r²SCAN predicts that the (001) surface of NbCuTe2 (P21/m) (6.9 Å film) has a work function of 4.30 eV.

r²SCAN gives the (010) surface of K3Au4 (Immm) a work function of 1.61 eV.

r²SCAN predicts that the (101) face of YCo₄B₄ (No. 137) (half a layer of Y₂B₂ termination above Co, Co₂B₃, Co, Co, Co₂B₃, Co, Y₂B₂ and Co) has a work function of 3.41 eV.

r²SCAN predicts that the (101) face of CaAu₃Si (No. 129) has a work function of 3.97 eV.

DFT-LDA gives the (001) face of AgS₂ (No. 205) (slab thickness = 12.2 Å) a work function of 5.42 eV.

DFT-LDA predicts that the (110) face of AgCu₆ (No. 71) (slab thickness = 8.4 Å) has a work function of 5.12 eV.

vdW-DF-cx predicts that a (112̄0)-oriented slab of Ti₂SnN (thickness t ≈ 8 Å (ordered-cell indices), Si substitution at the outermost Sn sites) has a work function of 3.26 eV.

r²SCAN gives the (111) face of Mg₃MnNi₂ (No. 227) (3 Mg termination above 3 Ni) a work function of 3.21 eV.